DFT results

Sr3Sb4 (space group Fdd2) was studied in MACE-MPA-0 (machine-learned potential), where its unit cell volume (56 atoms) equals 1965 Å³ and its volume per atom equals 35.09 Å³.

Within DFT (PBE), orthorhombic PdSe2 (space group Pbca) is found to have a volume of the conventional unit cell (12 atoms) of 298.8 Å³.

tetragonal Ca3YPd4 (space group P4/mmm) was studied in r2SCAN meta-GGA, where its conventional cell volume equals 172.8 Å³ and its number of atoms in the cell equals 8.

chalcopyrite MgGeSb2 was studied in r2SCAN meta-GGA, where its unit-cell volume (Z = 4) equals 503.1 Å³.